Computed values

According to r2SCAN+rVV10, IrO2 (P-3m1) has a unit cell volume of 34.29 Å³ and a number of formula units Z of 1.
At the MACE-MPA-0 (machine-learned potential) level, tetragonal Au4MnS4 (#121) shows a unit cell volume of 392.1 Å³ and a number of atoms in the cell of 18.
According to r²SCAN, Pd4CuHg3 (P4/mmm) has a cell volume of 131.1 Å³ and a number of atoms in the cell of 8.
According to LDA, hexagonal Cd4HgSe5 (#186) has a volume of the unit cell of 553.6 Å³ and a number of atoms in the cell of 20.
According to r2SCAN+rVV10, tetragonal NaAgO (#139) has a unit cell volume (24 atoms) of 401.0 Å³ and a volume per atom of 16.71 Å³.
At the optB88-vdW level, orthorhombic AuSbF4 (#65) shows a volume of the unit cell of 223.3 Å³, a number of formula units Z of 2 and a volume per atom of 18.61 Å³.
At the PET-MAD-S 1.6 (machine-learned potential) level, In6Ga4P6Sb3As (Pm) shows a unit cell volume of 527.1 Å³ and a number of atoms in the cell of 20.
At the r2SCAN+U level, monoclinic BaV2MoO8 (#12) shows a unit-cell volume of 386.2 Å³ and a number of formula units Z of 2.
According to GGA-PBE, orthorhombic LiGaO2 (#65) has a unit cell volume (Z = 4) of 185.3 Å³.
At the r²SCAN level, W3Mo5N8 (P3m1) shows a cell volume (16 atoms) of 161.6 Å³.
According to SevenNet-0 (machine-learned potential), monoclinic NaMn3O6 (#12) has a conventional cell volume (Z = 2) of 263.1 Å³ and a volume per atom of 13.15 Å³.
At the r²SCAN level, orthorhombic Zr9O10 (#38) shows a unit-cell volume of 474.2 Å³ and a number of atoms in the cell of 38.